When high quartz (silica) is calculated with r2SCAN meta-GGA, the unit cell volume is 122.9 Å³ and the number of atoms in the cell is 9.
We ran rev-vdW-DF2 on HgMgTe2 [P3m1] and found that its unit cell volume is 143.9 Å³ and its number of formula units Z is 1.
When Ca3Mg [P-6m2] is calculated with r²SCAN+D3(BJ), the unit cell volume is 150.0 Å³ and the number of formula units Z is 1.
When pyrite-type rhodium diselenide [Pa-3] is calculated with r²SCAN+rVV10, the conventional cell volume (Z = 4) is 218.8 Å³.
When MgNOY [Pca2_1] is calculated with OFR2, the unit cell volume (Z = 4) is 203.0 Å³ and the volume per atom is 12.68 Å³.
We ran HSE06 hybrid DFT on Ni2PtTa [P4/mmm] and found that its unit cell volume is 53.04 Å³, its number of formula units Z is 1 and its volume per atom is 13.26 Å³.
We ran r2SCAN meta-GGA on Co5Ga2Mn [P4/mmm] and found that its unit cell volume is 92.16 Å³ and its number of atoms in the cell is 8.
When Al12V [Im-3] is calculated with r2SCAN meta-GGA, the cell volume V is 425.9 Å³, the number of formula units Z is 2 and the volume per atom is 16.38 Å³.